Simulation summary

* Mg6SrY in #123: r2SCAN+SOC density of states within about 0.2 eV of the Fermi level 0.743 states/eV per atom
* AgBa6Mg in #139: vdW-DF-cx density of states within about 0.2 eV of the Fermi level 1.295 states/eV per atom
* NbSnZn6 in #123: optB88-vdW density of states within about 0.2 eV of the Fermi level 0.417 states/eV per atom
* Ba2P in #225: PBEsol density of states within about 0.2 eV of the Fermi level 0.821 states/eV per atom, mean Fermi velocity 3.316 10⁵ m/s, shear modulus (Hill average) 10.85 GPa, Young's modulus (Hill average) 29.29 GPa, elastic constant C11 61.92 GPa, elastic constant C12 18.03 GPa